Task: estimate the r²SCAN + spin-orbit coupling result for tetragonal intermetallic Ni5Pt4Cu4 in I4/m, tetragonal.
Answer: bound on the energy product 24 kJ/m³ and spin magnetisation 0.35 T

Q: What does r²SCAN + spin-orbit coupling give for monoclinic intermetallic HfMnAu6 in C2/m, monoclinic?
A: The bound on the energy product is 28 kJ/m³ and the spin magnetisation is 0.38 T.

Task: estimate the r²SCAN + spin-orbit coupling result for orthorhombic intermetallic Mg6MnPt5 in Immm, orthorhombic.
Answer: bound on the energy product 11 kJ/m³ and spin magnetisation 0.23 T